DFT results

At the r2SCAN+rVV10 level, Ac2ClI2N (Ibam) shows a mean Ac Bader volume of 25.2 Å³, a mean N Bader volume of 17.0 Å³, a mean I Bader volume of 44.8 Å³ and a mean Cl Bader volume of 25.3 Å³. At the r2SCAN+rVV10 level, CsKGeSeS2 (C2/m) shows a mean Cs Bader volume of 38.1 Å³, a mean K Bader volume of 22.6 Å³, a mean Ge Bader volume of 14.1 Å³, a mean Se Bader volume of 42.8 Å³ and a mean S Bader volume of 35.2 Å³. At the DFT (r2SCAN) level, ordered FeGa0.5Al0.5 (Pmmm) shows a mean Fe Bader volume of 14.2 Å³, a mean Ga Bader volume of 14.6 Å³ and a mean Al Bader volume of 8.8 Å³. At the DFT (r2SCAN) level, Ag2La5Zn (I4/mcm) shows a mean La Bader volume of 28.2 Å³, a mean Ag Bader volume of 31.0 Å³ and a mean Zn Bader volume of 32.3 Å³. According to DFT (r2SCAN), Ca3ScSe6Y2 (C2/m) has a mean Ca Bader volume of 13.7 Å³, a mean Y Bader volume of 16.0 Å³, a mean Sc Bader volume of 12.4 Å³ and a mean Se Bader volume of 34.1 Å³. At the DFT (r2SCAN) level, AsO7Sc3 (R3m) shows a mean Sc Bader volume of 9.3 Å³, a mean As Bader volume of 7.3 Å³ and a mean O Bader volume of 16.3 Å³. According to DFT (r2SCAN), In3Nb12Pd (Pmmm) has a mean Nb Bader volume of 17.6 Å³, a mean Pd Bader volume of 20.6 Å³ and a mean In Bader volume of 20.6 Å³. At the DFT (r2SCAN) level, VFe4Pd15 (P4/mmm) shows a mean V Bader volume of 10.1 Å³, a mean Fe Bader volume of 10.8 Å³ and a mean Pd Bader volume of 15.7 Å³. At the r2SCAN+rVV10 level, Ag2MgSbSe4 (I-4) shows a mean Ag Bader volume of 23.8 Å³, a mean Mg Bader volume of 7.0 Å³, a mean Sb Bader volume of 26.3 Å³ and a mean Se Bader volume of 35.1 Å³. At the DFT (r2SCAN) level, GaMg3Rh4 (P4/mmm) shows a mean Mg Bader volume of 5.0 Å³, a mean Rh Bader volume of 21.8 Å³ and a mean Ga Bader volume of 12.2 Å³. According to r2SCAN+U+rVV10, Cu2PdF8 (C2/m) has a mean Cu Bader volume of 9.1 Å³, a mean Pd Bader volume of 10.7 Å³ and a mean F Bader volume of 12.9 Å³. At the DFT (r2SCAN) level, CaHfPt2 (P4/mmm) shows a mean Ca Bader volume of 13.5 Å³, a mean Hf Bader volume of 12.4 Å³ and a mean Pt Bader volume of 27.1 Å³.